Computed values

At the PBEsol+DMFT level, triclinic FeGe₂F₆ (space group P1̄, triclinic) ((001) biaxial strain, ε = -3%) shows a largest long-lived d-shell local moment in the paramagnetic state of 3.915 μ_B and a maximum equal-time d-shell moment of 3.926 μ_B.

At the PBEsol+DMFT level, tetragonal Co₈Al (space group I4/mmm, tetragonal) shows a largest long-lived d-shell local moment in the paramagnetic state of 0.778 μ_B, a maximum equal-time d-shell moment of 1.599 μ_B and a mass enhancement m*/m of 2.250.

According to PBEsol+DMFT, the (001) facet of tetragonal WMo₂O₆ (space group P4₂/mnm, tetragonal) (film 8.1 angstroms in thickness) has a largest long-lived d-shell local moment in the paramagnetic state of 0.396 μ_B, a maximum equal-time d-shell moment of 1.702 μ_B and a mass enhancement m*/m of 1.522.

At the PBEsol+DMFT level, germanium substituting for arsenic (Ge(As)) in monoclinic Sr₂Ni₂As₂N (space group C2/m, monoclinic) (1/8 substitution) shows a largest long-lived d-shell local moment in the paramagnetic state of 0.104 μ_B and a maximum equal-time d-shell moment of 1.081 μ_B.

According to PBEsol+DMFT, YV2Al4 (space group I4/mmm) (on the lattice of YTi2Al4) has a largest long-lived d-shell local moment in the paramagnetic state of 0.664 μ_B, a maximum equal-time d-shell moment of 2.091 μ_B and a mass enhancement m*/m of 1.521.

At the PBEsol+DMFT level, FeNi2S4 (space group C2/m) shows a largest long-lived d-shell local moment in the paramagnetic state of 2.189 μ_B and a maximum equal-time d-shell moment of 2.601 μ_B.

At the PBEsol+DMFT level, cubic V₆Sn₂O (space group Fm3̄m, cubic) shows a largest long-lived d-shell local moment in the paramagnetic state of 0.550 μ_B, a maximum equal-time d-shell moment of 1.958 μ_B and a mass enhancement m*/m of 1.630.

According to PBEsol+DMFT, cubic NbCoNiAl (space group F4̄3m, cubic) (at a pressure of 6 GPa) has a largest long-lived d-shell local moment in the paramagnetic state of 0.434 μ_B, a maximum equal-time d-shell moment of 1.716 μ_B and a mass enhancement m*/m of 1.523.

According to PBEsol+DMFT, V2MoTe6 (space group C2/m) has a largest long-lived d-shell local moment in the paramagnetic state of 0.298 μ_B, a maximum equal-time d-shell moment of 1.933 μ_B and a mass enhancement m*/m of 1.238.

According to PBEsol+DMFT, tetragonal AgMnZnAsTe₄ (space group I4̄, tetragonal) has a largest long-lived d-shell local moment in the paramagnetic state of 4.792 μ_B and a maximum equal-time d-shell moment of 4.815 μ_B.

At the PBEsol+DMFT level, Nb2Mn3Al (space group P63/mmc) shows a largest long-lived d-shell local moment in the paramagnetic state of 0.898 μ_B and a maximum equal-time d-shell moment of 2.171 μ_B.

According to PBEsol+DMFT, cubic MnS₂ (space group Fd3̄m, cubic) has a largest long-lived d-shell local moment in the paramagnetic state of 2.967 μ_B and a maximum equal-time d-shell moment of 3.229 μ_B.

At the PBEsol+DMFT level, monoclinic MnTe₃ (space group P2₁/m, monoclinic) shows a largest long-lived d-shell local moment in the paramagnetic state of 2.802 μ_B and a maximum equal-time d-shell moment of 3.127 μ_B.

At the PBEsol+DMFT level, MnAl (space group P4/mmm) (at 10 GPa) shows a largest long-lived d-shell local moment in the paramagnetic state of 1.769 μ_B, a maximum equal-time d-shell moment of 2.436 μ_B and a mass enhancement m*/m of 3.987.

At the PBEsol+DMFT level, MoRu2Si (space group P4/mmm) shows a largest long-lived d-shell local moment in the paramagnetic state of 0.100 μ_B, a maximum equal-time d-shell moment of 1.777 μ_B and a mass enhancement m*/m of 1.134.

At the PBEsol+DMFT level, manganese substituting for iron (Mn(Fe)) (next to 8 Fe) in cubic Fe₅Si₃ (space group Im3̄m, cubic) (with 10% manganese) shows a largest long-lived d-shell local moment in the paramagnetic state of 2.528 μ_B and a maximum equal-time d-shell moment of 2.903 μ_B.

At the PBEsol+DMFT level, trigonal Ti₃VC₂P₂ (space group P3̄m1, trigonal) shows a largest long-lived d-shell local moment in the paramagnetic state of 0.166 μ_B, a maximum equal-time d-shell moment of 1.786 μ_B and a mass enhancement m*/m of 1.129.

At the PBEsol+DMFT level, Mo substituting for Si in Co3Si (space group P63/mmc) (1 in 6) shows a largest long-lived d-shell local moment in the paramagnetic state of 0.307 μ_B and a maximum equal-time d-shell moment of 1.760 μ_B.

At the PBEsol+DMFT level, tetragonal ZrRuNiSi₂ (space group I4̄m2, tetragonal) shows a largest long-lived d-shell local moment in the paramagnetic state of 0.064 μ_B, a maximum equal-time d-shell moment of 1.405 μ_B and a mass enhancement m*/m of 1.096.

According to PBEsol+DMFT, MnFe3Ag2Al6 (space group I4mm) has a largest long-lived d-shell local moment in the paramagnetic state of 2.246 μ_B and a maximum equal-time d-shell moment of 2.699 μ_B.

At the PBEsol+DMFT level, tetragonal Hf₄Mn (space group I4/m, tetragonal) shows a largest long-lived d-shell local moment in the paramagnetic state of 0.147 μ_B, a maximum equal-time d-shell moment of 1.781 μ_B and a mass enhancement m*/m of 1.056.

At the PBEsol+DMFT level, monoclinic VMoNbS₆ (space group Cm, monoclinic) shows a largest long-lived d-shell local moment in the paramagnetic state of 0.309 μ_B, a maximum equal-time d-shell moment of 1.781 μ_B and a mass enhancement m*/m of 1.194.

At the PBEsol+DMFT level, cubic Cu₆TiWSe₈ (space group F4̄3m, cubic) shows a largest long-lived d-shell local moment in the paramagnetic state of 0.030 μ_B and a maximum equal-time d-shell moment of 1.489 μ_B.

At the PBEsol+DMFT level, the (001) facet of orthorhombic FeCoNi₃ (space group Cmcm, orthorhombic) (film 3.5 angstroms in thickness) shows a largest long-lived d-shell local moment in the paramagnetic state of 2.797 μ_B and a maximum equal-time d-shell moment of 2.916 μ_B.